Benchmark for EuFe4Al8 (I4/mmm)

Lattice constant a: experiment: 8.846 Å (CeMn4Al8 type) | calculated: GGA-PBEsol 8.672 Å; PBE+U 8.793 Å
Lattice constant c: experiment: 5.084 Å (CeMn4Al8 type) | calculated: PBE+U 5.055 Å; GGA-PBEsol 4.978 Å